DFT results

## trigonal Cu₂YLaO₄(112̄0) slab (space group P3̄m1), slab thickness = 7.3 Å
HSE results
⟨d_NN⟩: 1.908 Å
film thickness (nucleus to nucleus): 5.521 Å
shortest interatomic distance: 1.794 Å

## rhombohedral ordered Ga₀.₆Al₀.₄P₀.₄Sb₀.₆ (space group R3m), with the lattice vectors of Ga₃Al₂As₂Sb₃
HSE results
⟨d_NN⟩: 2.526 Å
P-site bond length averaged over the 4 nearest neighbours: 2.499 Å

## trigonal AlScYN₃ (space group P3m1), +2.4% strain along [11̄00], no Poisson relaxation
r²SCAN results
⟨d_NN⟩: 2.228 Å
minimum first-shell distance around N: 2.153 Å
longest N–X distance (X = first-shell neighbor): 2.373 Å

## CuAu-ordered InCuSe₂, biaxially strained by +3% in the (001) plane, cell otherwise fixed
r²SCAN results
⟨d_NN⟩: 2.527 Å
minimum first-shell distance around Se: 2.481 Å
longest Se–X distance (X = first-shell neighbor): 2.666 Å